formula	symmetry	method	remark	E_f [eV atom⁻¹]	measured
Pb3Zn2S5	C2/m	r²SCAN	-	-0.65	-
Al(OH)2Cl·2H2O	C2/c	r2SCAN+rVV10	-	-1.54	-
Ag4La	I4/mmm	mBEEF	-	-0.24	-
Mn2LiP3O10	P21/m	r2SCAN+U	-	-2.49	-
Al3NiHf2	R-3m	r²SCAN	-	-0.59	-
Pd3Au2Sn3	R-3m	PET-OMAD-S (machine-learned potential)	-	-0.24	-
monoclinic WP2	-	r²SCAN	-	-0.39	-
CoNi5	C2/m	PET-OMat-S (machine-learned potential)	-	0.00	-
V2OF9	Cm	r2SCAN+U+rVV10	-	-2.60	-
PuPaTh2Se4	P2/m	r2SCAN+rVV10	-	-1.68	-
KYSrSe3	Cmcm	GGA-PBEsol	doubtful: the cell's symmetry or starting geometry may have kept it from a lower structure	-1.58	-
In2Cu2SiS6	C2	r²SCAN	-	-0.67	-
Al6Cu2CoIr	P3m1	LDA	doubtful: it includes the strain energy of another functional's geometry	-0.50	-
Al2SrS4	Fddd	r²SCAN	-	-1.70	-
SnRh2La6	C2/m	r²SCAN	-	-0.59	-
Al2MgB6	P6/mmm	MS-B86bl	doubtful: it includes the strain energy of another functional's geometry	-0.12	-
Rh3FeV2	Cmmm	r²SCAN	-	-0.39	-
MgNa2SnSSe3	Cm	BEEF-vdW	-	-0.94	-
NbPd5	R32	r²SCAN	-	-0.30	-
Ag3OF	C2/m	r²SCAN	-	-0.51	-
AlNbHf2	Cmcm	r²SCAN	-	-0.25	-
Ni2Ge	P-62m	HSE	doubtful: it relaxed to a cell whose proportions differ from the given one's by over 8%	-0.35	Ni2Ge (Pnma): formation enthalpy = -111 kJ/mol
Cu2Pt2Co	R3m	HSE	doubtful: it includes the strain energy of another functional's geometry	-0.17	-
Ca3P2	R-3c	r²SCAN	-	-1.30	Ca3P2 (phase not stated): formation enthalpy = -1.045 eV/atom
C3H8MnN2O6	Pna21	r2SCAN+U+rVV10	-	-0.86	-
Zr3SiO8	I-42m	r²SCAN	-	-3.54	-
ordered CuGa0.5Al0.5OSe	C2	GGA-PBEsol	-	-0.95	-
SrMg3In	P21/m	r²SCAN	-	-0.20	-
Sn11AsS24	R-3	r2SCAN+rVV10	-	-0.47	-
SrSiAsP	I212121	HSE	-	-0.73	-
β-Ga2O3	C2/m	GGA-PBE	-	-1.82	formation enthalpy = -1080 kJ/mol (298 K)
Co7W	Fm-3m	r²SCAN	-	0.15	-